With DFT (r2SCAN), we obtain for monoclinic Ac2Fe2Ge2N (space group C2/m, #12) a net moment of 0.0 μB per atom.

With DFT (r2SCAN), we obtain for cubic rubidium europium fluoride (RbEu3F10) (space group Fm-3m, #225) a net moment of 1.3 μB per atom.

Calculations on Cr2NiRh (space group P4/mmm) with DFT (r2SCAN) yield a net moment of 0.0 μB per atom.

Calculations on V3Si4O10F2 (space group C2/m) with r2SCAN+rVV10 yield a net moment of 0.0 μB per atom.

Calculations on CrPd2Au (space group P4/mmm) with hybrid DFT (HSE06) (remark: doubtful: the run may have ended in a false, metastable or unconverged electronic or spin state) yield a net moment of 1.0 μB per atom.

With DFT (r2SCAN), we obtain for orthorhombic intermetallic Co5Pt6Cu (space group Cmmm, #65) a net moment of 1.1 μB per atom.

Calculations on orthorhombic RbBaBi2MnFe3O10 (space group Pmm2, #25) with DFT (r2SCAN) yield a net moment of 0.0 μB per atom.

Calculations on Mg8Cd16OSe15S8 (space group P1) with HSEsol yield a net moment of 0.0 μB per atom.